crystal	space group	theory	result
β-O2Pb	-	DFT (r2SCAN)	unit cell volume 84.60 Å³; number of atoms in the cell 6; volume per atom 14.10 Å³
Y2MgHf6O16	R-3	DFT (r2SCAN)	unit cell volume (hexagonal axes) 899.2 Å³; number of atoms in the cell 75
tetragonal Al4Ti	I4/m	HISS+SOC	unit cell volume 158.7 Å³; number of atoms in the cell 10; volume per atom 15.87 Å³
orthorhombic GeSi	I212121	PET-OMAD-S (machine-learned potential)	unit-cell volume 339.8 Å³; number of formula units Z 8